Simulation summary

MACE-MPA-0 (machine-learned potential) gives ordered Sn0.25Si0.25Ge0.5 (space group #156) a volume of the unit cell (8 atoms) of 202.8 Å³. PBEsol predicts that WSi3C4 (space group #160) has a unit cell volume (hexagonal axes) of 262.7 Å³ and a number of formula units Z of 3. HSE06 gives tantalum nickel silicide (TaNiSi3) (space group #10) a volume of the unit cell (10 atoms) of 140.4 Å³ and a volume per atom of 14.04 Å³. r²SCAN gives NaFe(SeO3)2 (space group P21/c) a volume of the conventional unit cell (Z = 2) of 250.6 Å³. HSE06 gives beryllium zinc selenide (BeZnSe2) (space group #26) a cell volume V of 159.6 Å³ and a number of formula units Z of 2. LDA predicts that AuSb2 (space group Pa-3) has a unit cell volume of 297.6 Å³, a number of formula units Z of 4 and a volume per atom of 24.80 Å³. r²SCAN gives iron cobalt germanide (Fe2CoGe) (space group #123) (remark: doubtful) a unit-cell volume (Z = 1) of 48.95 Å³. r²SCAN gives NiCoGeSi (space group #26) a unit cell volume (8 atoms) of 99.19 Å³. r2SCAN+rVV10 gives BNTe3 (space group #150) a unit cell volume (Z = 3) of 371.2 Å³. PET-OMat-S+D3(BJ) (machine-learned potential) gives hexagonal GaS a conventional cell volume (Z = 4) of 170.6 Å³ and a volume per atom of 21.33 Å³. r²SCAN gives Mo2TcGe3Si3 (space group Pnma) a unit cell volume (Z = 4) of 529.6 Å³. PBEsol predicts that Si2C3 (space group #12) has a unit-cell volume (Z = 4) of 196.9 Å³. r²SCAN predicts that strontium palladium hydride (Sr2PdH4) (space group #139) has a unit-cell volume (14 atoms) of 209.6 Å³. SevenNet-0+D3(BJ) (machine-learned potential) gives ordered Ge0.5Sn0.5O2 (space group #14) a unit cell volume (12 atoms) of 130.8 Å³. r2SCAN+D3(BJ)-ATM gives zirconium vanadium niobium antimonide (ZrVNbSb) (space group #139) a volume of the unit cell of 297.4 Å³ and a number of atoms in the cell of 16. PBEsol gives BaCa2Zn2In2 intermetallic (space group #166) a unit cell volume (hexagonal axes, 21 atoms) of 602.4 Å³. HSE06+D3 gives chalcopyrite AlLiTe2 a cell volume V of 447.7 Å³ and a number of atoms in the cell of 16. r²SCAN predicts that Sb3O4Cl (space group #123) has a cell volume V (8 atoms) of 128.2 Å³. r2SCAN+rVV10 predicts that Rb6OI2Cl2 (space group #12) has a unit-cell volume (22 atoms) of 902.2 Å³. r²SCAN predicts that LiSr3Cd intermetallic (space group #63) has a volume of the unit cell (20 atoms) of 780.2 Å³. r2SCAN+U predicts that nickel aluminum oxide (Ni5Al2O8) (space group #12) has a conventional cell volume (30 atoms) of 279.3 Å³ and a volume per atom of 9.310 Å³. PET-MAD-S 1.6 (machine-learned potential) gives LiAuGe2 (space group P-6m2) a unit-cell volume of 120.4 Å³ and a number of atoms in the cell of 4. rev-vdW-DF2 predicts that tungsten telluride (WTe2) (space group #194) has a cell volume V of 315.2 Å³, a number of atoms in the cell of 12 and a volume per atom of 26.27 Å³. MACE-MPA-0 (machine-learned potential) predicts that InAlP6O18 (space group #1) has a cell volume of 339.9 Å³ and a number of formula units Z of 1. r²SCAN predicts that tetragonal VLaO4 (space group #141) has a conventional cell volume (Z = 4) of 364.6 Å³ and a volume per atom of 15.19 Å³. r2SCAN+rVV10 predicts that FeGa intermetallic (space group #191) has a unit-cell volume (6 atoms) of 88.07 Å³. r2SCANh gives HfTi15S32 (space group R-3m) a volume of the unit cell (hexagonal axes) of 2866 Å³ and a number of formula units Z of 3. vdW-DF3-opt1 predicts that barium bismuth oxide (BaBiO3) (space group #146) has a unit cell volume (hexagonal axes, 30 atoms) of 543.7 Å³. PBE+D3(BJ) gives AgAsBr4 (space group C2/m) a cell volume (12 atoms) of 336.4 Å³ and a volume per atom of 28.03 Å³. PBEsol gives nickel zinc oxide (NiZnO2) (space group #115) (remark: not the ground state) a conventional cell volume (Z = 1) of 44.97 Å³ and a volume per atom of 11.24 Å³. HSE06 predicts that Ta7Ni intermetallic (space group #229) has a conventional cell volume (Z = 2) of 273.4 Å³. PET-OMat-S (machine-learned potential) predicts that Cs3RbBa4As2Sb2 (space group I4mm) has a unit cell volume of 1207 Å³ and a number of atoms in the cell of 24.